First-principles data

1. KSb3O5 (P21/c): an optimally tuned hybrid (PBE-based) tuned share of exact exchange at short range 20.8 %, spread of the Wannier function that it's tuned on 1.45 Å²
2. NaLi2H3 (Immm): HSE06 hybrid DFT calculated band gap 3.4 eV
3. Sr2In (I4/mmm), no spin: r2SCAN meta-GGA density 3.92 g/cm³, states at Fermi level 0.728 per eV per atom
4. PbLa2NiO6 (P21/c): r2SCAN meta-GGA energy of formation -2.4 eV per atom
5. hexagonal close-packed Ag, uniaxially strained by +1% along [1-100]: revPBE density of states within about 0.2 eV of the Fermi level 0.290 states/eV per atom, mean Fermi velocity 13.38 10⁵ m/s, Drude plasma energy (mean over directions) 8.902 eV, resistivity times mean free path, ρλ (mean over directions) 8.805 10⁻¹⁶ Ω m², uniaxial stress, positive in tension 0.921 GPa [expt.: unstrained Ag (Fm-3m): plasma energy = 9.01 eV]
6. Li4MnCo3O8 (R-3m), -2% biaxial strain in the (0001) plane: DFT (PBE) lattice constant a 5.607 Å, lattice constant c 14.27 Å, density 4.967 g/cm³, mean distance to the nearest neighbour 1.970 Å, shortest distance from Co to its first shell of neighbours 1.930 Å, longest distance from Co to its first shell of neighbours 1.937 Å
7. PbO (#129), atomically thin sheet, 4-layer: r2SCAN+rVV10 cleavage energy 0.4 J/m²
8. KZnAs (#194), uniaxially strained by +0.5% along [0001]: DFT (PBEsol) (remark: without LO-TO splitting) top optical phonon 243 cm⁻¹
9. V5Ge2Si (#140): r2SCAN meta-GGA density 6.62 g/cm³, energy above competing phases -20 meV/atom, cohesive energy 4.98 eV/atom, states at Fermi level 0.46 per eV per atom
10. schafarzikite-type MnSb2O4: r2SCAN meta-GGA density 5.27 g/cm³, energy above competing phases 9 meV/atom, cohesive energy 4.39 eV/atom [expt.: density = 5.31 g/cm³ (Pb3O4 type, X-ray density)]
11. CaF2 (#225): DFT (PBEsol) (remark: doubtful) mean distance to the nearest neighbour 2.349 Å
12. NbV (#221): DFT-LDA density of states within about 0.4 eV of the Fermi level 1.494 states/eV per atom, highest zone-centre vibration of the computed cell 249.9 cm⁻¹, energy of mixing from V and Nb in the Im-3m structure 61.75 meV/atom
13. TiNiSi-type LaPtSn: r2SCAN meta-GGA energy of formation -1.1 eV per atom
14. SrLaTiO4 (#42): r2SCAN+U volume 14 Å³ per atom
15. PaAs (#225): DFT (PBE) density 10.47 g/cm³, energy above competing phases -152 meV/atom, cohesive energy 6.03 eV/atom, states at Fermi level 1.09 per eV per atom
16. AlB2-type YB2 (#191), under biaxial strain of -0.75% in the (10-10) plane: r2SCAN meta-GGA density of states within about 0.2 eV of the Fermi level 0.282 states/eV per atom, mean Fermi velocity 6.516 10⁵ m/s, energy relative to the unstrained cell 1.796 meV/atom, mean in-plane stress, positive in tension -3.222 GPa